DFT (r2SCAN) gives Ti₅MnCo₄ (space group P4/mmm) a unscreened plasma energy of free electrons of 3.69 eV, a least unscreened plasma energy over polarisations of 3.02 eV, a lowest plasmon of 15.93 eV, a sunlight absorbed by an opaque piece of 47 %, a daylight through a 10 nm film of 17 % and a width of hyperbolic range of 0.00 eV.
DFT (r2SCAN) gives Co₅PtAl₆ (space group Cmmm) a plasma frequency of 4.37 eV, a rms Fermi velocity of 6.43 ×10⁵ m/s, a resistivity times mean free path of 17.2 ×10⁻¹⁶ Ω m², a lowest plasma frequency of 2.86 eV, a highest plasma frequency of 5.07 eV and a resistivity times mean free path along best axis of 12.5 ×10⁻¹⁶ Ω m².
r2SCAN+rVV10 gives a ZrPtGe(001) [Pnma]/SnSe₂(0001) [P-3m1] stack (remark: this method failed a lab check: work of separation) a work of separation of 1.70 J/m².
DFT (r2SCAN) gives pseudobrookite Ga₂TiO₅ a magnetic moment of 0.00 μB/atom.
r2SCAN+rVV10 predicts that RbLi2ScSb2 (space group P-3m1) has a field gradient Vzz (Rb) of -4.04 ×10²¹ V/m², a field gradient's asymmetry (Rb) of 0.00, a quadrupole coupling size (Rb) of 13.0 MHz, a highest NQR line (Rb) of 6.52 MHz, a field gradient Vzz (Li) of 0.135 ×10²¹ V/m² and a field gradient's asymmetry (Li) of 0.00.
hybrid DFT (HSE06) gives Cs₂LiAlCl₆ (space group Fm-3m) (0.5 GPa) a calculated band gap of 5.34 eV.
DFT (r2SCAN) predicts that HfZr4O (space group C2/c) has a bulk modulus of 124 GPa.
DFT (r2SCAN) gives LuVO₄ (space group Cmcm) an energy above hull of 77 meV/atom, a cohesive energy of 6.56 eV/atom and a density of 5.61 g/cm³. As measured, LuVO4 (zircon type, I41/amd) has a density of 6.23 g/cm³.
DFT (r2SCAN) gives BaScF₆ (space group R-3m) a mean Bader charge (Ba) of 1.78 e, a mean Bader charge (Sc) of 2.24 e and a mean Bader charge (F) of -0.67 e.
MS0 gives KMoBr₆ (space group R-3m) (remark: doubtful: it includes the strain energy of another functional's geometry) a formation energy of -0.90 eV/atom.
DFT (r2SCAN) gives PdGeAs4 (space group P21/c) a unscreened plasma energy of free electrons of 2.75 eV, a least unscreened plasma energy over polarisations of 2.21 eV, a lowest plasmon of 18.92 eV, a sunlight absorbed by an opaque piece of 42 %, a daylight through a 10 nm film of 15 % and a width of hyperbolic range of 0.00 eV.
r2SCAN+U predicts that MgVSi₂O₆ (space group C2/c) (at 300 kelvin) has a lattice thermal conductivity of 9.1 W/(m K), an isotopically pure lattice thermal conductivity of 9.1 W/(m K), a lattice thermal conductivity in 100 nm grains of 6.2 W/(m K), a lattice thermal diffusivity of 3.7 mm²/s, an isochoric heat capacity of 2.45 MJ/(m³ K) and a heat capacity weighted anharmonic linewidth percent of frequency of 1.4.
r2SCAN+rVV10 gives NaSmSe₂ (space group R-3m) an elastic constant (C11) of 95.2 GPa, an elastic constant (C12) of 25.0 GPa, an elastic constant (C13) of 23.3 GPa, an elastic constant (C33) of 58.8 GPa, an elastic constant (C44) of 25.4 GPa and an elastic constant (C14) of 5.9 GPa.
r2SCAN+U predicts that LiCuRhF₆ (space group C2/c) has a volume of 10.8 Å³/atom.
DFT (r2SCAN) gives FeV₂S₄ (space group P1) a magnon bandwidth of 323 meV.
r2SCAN + spin-orbit coupling predicts that Rb₄CaBr₆ (space group R-3c) has a valence spin splitting of 0.00 meV, a valence spin splitting coefficient α of 0.00 eV Å, a conduction spin splitting of 0.00 meV and a conduction spin splitting coefficient α of 0.00 eV Å.